[HSE06 with spin–orbit coupling] IrP2 (iridium phosphide) in P21/c: intrinsic electron or hole concentration at 600 K = 8e+14 cm^-3, intrinsic electron or hole concentration at 900 K = 7.5e+16 cm^-3
[r2SCAN with spin–orbit coupling] NaCuO2 (sodium copper oxide) in C2/m (remark: The undoped crystal's own electrons and holes change the coefficient by 10 μV/K or more up to 10¹⁸ per cm³ at 600 K and up to 10¹⁹ at 900 K, and the second set's often at heavier doping and lower temperature too. Those values, of which some even have their sign reversed, hang on the gap, and on giving electrons and holes the same relaxation time. r2SCAN usually makes a gap too narrow. HSE06 gives these bands a gap of 2.52 eV): intrinsic electron or hole concentration at 600 K = 1.4e+17 cm^-3, intrinsic electron or hole concentration at 900 K = 4.7e+18 cm^-3
[r2SCAN with spin–orbit coupling] KHgSb (potassium mercury antimonide) in P63/mmc (remark: The undoped crystal's own electrons and holes change the coefficient by 10 μV/K or more up to 10¹⁸ per cm³ at 300 K, up to 10²⁰ at 600 K and up to 10²⁰ at 900 K, and the second set's often at heavier doping and lower temperature too. Those values, of which some even have their sign reversed, hang on the gap, and on giving electrons and holes the same relaxation time. r2SCAN usually makes a gap too narrow. HSE06 gives these bands a gap of 0.29 eV): intrinsic electron or hole concentration at 300 K = 5.6e+17 cm^-3, intrinsic electron or hole concentration at 600 K = 6.8e+18 cm^-3, intrinsic electron or hole concentration at 900 K = 2e+19 cm^-3
[r2SCAN with spin–orbit coupling] hessite (Ag2Te) (remark: The undoped crystal's own electrons and holes change the coefficient by 10 μV/K or more up to 10²⁰ per cm³ at 300 K, up to 10²⁰ at 600 K and up to 10²⁰ at 900 K, and the second set's often at heavier doping and lower temperature too. Those values hang on the overlap, and on giving electrons and holes the same relaxation time. r2SCAN can close a real gap. HSE06 gives these bands a gap of 0.03 eV): intrinsic electron or hole concentration at 300 K = 1.1e+19 cm^-3, intrinsic electron or hole concentration at 600 K = 2.5e+19 cm^-3, intrinsic electron or hole concentration at 900 K = 4.4e+19 cm^-3
[HSE06 with spin–orbit coupling] Cu2BaSiTe4 in I222: intrinsic electron or hole concentration at 300 K = 7.1e+13 cm^-3, intrinsic electron or hole concentration at 600 K = 6e+16 cm^-3, intrinsic electron or hole concentration at 900 K = 7.5e+17 cm^-3
[r2SCAN with spin–orbit coupling] marcasite-type RuP2 in Pnnm (remark: The undoped crystal's own electrons and holes change the coefficient by 10 μV/K or more up to 10¹⁸ per cm³ at 600 K and up to 10¹⁹ at 900 K, and the second set's often at heavier doping and lower temperature too. Those values hang on the gap, and on giving electrons and holes the same relaxation time. r2SCAN usually makes a gap too narrow. HSE06 gives these bands a gap of 1.05 eV): intrinsic electron or hole concentration at 300 K = 1.8e+14 cm^-3, intrinsic electron or hole concentration at 600 K = 2.6e+17 cm^-3, intrinsic electron or hole concentration at 900 K = 4.5e+18 cm^-3
[HSE06 with spin–orbit coupling] Bi2O2S in I4/mmm: intrinsic electron or hole concentration at 900 K = 6.6e+16 cm^-3
[r2SCAN with spin–orbit coupling] USb2O6 in C2/m (remark: The undoped crystal's own electrons and holes change the coefficient by 10 μV/K or more up to 10¹⁸ per cm³ at 900 K, and the second set's often at heavier doping and lower temperature too. Those values hang on the gap, and on giving electrons and holes the same relaxation time. r2SCAN usually makes a gap too narrow. HSE06 gives these bands a gap of 2.43 eV): intrinsic electron or hole concentration at 900 K = 4.5e+17 cm^-3